1. CdIn2GeN4 in Pmn21: the Bethe-Salpeter equation for an X-ray absorption spectrum (on r²SCAN's bands) (remark: at one of N's 3 sites) cross-section at the first peak of the N K edge by the Bethe-Salpeter equation 2.28 Mb